* monoclinic Cs₂HgBr₃Cl in Cm: DFT (r2SCAN) calculated density 4.518 g/cm³, mean nearest-neighbour (NN) spacing 2.972 Å, lattice parameter a 16.30 Å, b lattice parameter 4.724 Å, lattice angle β of the conventional cell 120.0 °, avg. NN distance at the Cs site (7 neighbors) 3.659 Å
* monoclinic Li₄AlOsO₆ in C2: DFT (r2SCAN) number of 3p electrons per aluminum atom in filled states 0.6, occupied Al 3p band center relative to the valence band maximum -5.26 eV, number of 5d electrons per osmium atom in filled states 5.3, occupied Os 5d band center relative to the valence band maximum -4.41 eV, number of 2p electrons per oxygen atom in filled states 5.1, occupied O 2p band center relative to the valence band maximum -3.71 eV
* HfPd6Ge in Cmmm: hybrid DFT (HSE06) calculated E_gap 0.0 eV
* Hf₂CS MAX phase in P6₃/mmc: DFT (r2SCAN) average Bader volume of Hf 12.3 Å3, average Bader volume of C 14.3 Å3, average Bader volume of S 20.6 Å3
* MgSnAsP in Cc: r²SCAN+rVV10 nearest-neighbour Sn–P distance 2.52 Å, nearest-neighbour Mg–P distance 2.54 Å, nearest-neighbour Sn–As distance 2.60 Å
* orthorhombic YPtCu in Cmcm: DFT (r2SCAN) σ_abs/V for a small spherical nanoparticle in water at λ = 400–700 nm 19 μm²/μm³, σ_abs/V for a small spherical nanoparticle in water at λ = 700–1350 nm 6.1 μm²/μm³
* triclinic Ag₇CoF₁₂ in P1̄: r²SCAN+U shifted to the HSE06 gap zero-frequency electronic refractive index 2.73, high-frequency dielectric constant 7.48, zero-frequency electronic birefringence Δn(0) 1.611, birefringence at 589 nm 1.003, lowest photon energy with direct absorption coefficient α_dir ≥ 1 μm⁻¹ 0.96 eV
* rhombohedral HgGa₄Sb₄Te in R3m, H interstitial, growth conditions most conducive to defect formation: r²SCAN+rVV10 with HSE06 band edges defect formation energy E^f for a mid-gap Fermi level 1.77 eV